Formula & Space group & Functional & Result \\
\hline
InB$_{3}$P$_{2}$Sb$_{2}$ & #5 & MACE-MPA-0 (machine-learned potential) & lowest zone-center optical phonon frequency (negative if imaginary) 74.08 cm-1 \\
HfZr$_{2}$AlC$_{4}$ & #47 & r²SCAN & DOS near E$_{F}$ (about ±0.2 eV) 0.385 states/eV per atom \\